DFT results

DFT (LDA) gives tetragonal Ti5Cu (P4/mmm, #123) a volume of 15.1 Å³ per atom.